Calculated properties

Calculations on CuNiAl3 (Cmcm) with r2SCAN+rVV10 (remark: doubtful: it includes the strain energy of another functional's geometry) yield a formation energy of -0.30 eV/atom.
With r2SCAN+rVV10, we obtain for C₄H₆CuN₆Na₂O₄ (P2/c) a Na-site V_zz of 1.08 ×10²¹ V/m², a Na-site field-gradient asymmetry parameter of 0.37, a modulus of the sodium nuclear quadrupole coupling e²Qq/h of 2.71 MHz, a maximum sodium nuclear quadrupole resonance (NQR) frequency of 1.38 MHz, a Cu-site V_zz of -7.96 ×10²¹ V/m² and a Cu-site field-gradient asymmetry parameter of 0.09.
With DFT (r2SCAN), we obtain for glassy Ta₀.₅₉Ba₀.₂₃Si₀.₁₈O₂.₀₆₅ (remark: a learned potential made the glass) a dielectric constant κ (static) of 14.459.
Calculations on the point defect C_O in La₂Pd₂O₅ (P4₂/m) (lattice site 8k, frac. coords. 0.2 0.59 0.24, growth environment most conducive to this defect) with r2SCAN with HSE06 band edges yield a formation energy for E_F in the middle of the band gap of 7.10 eV.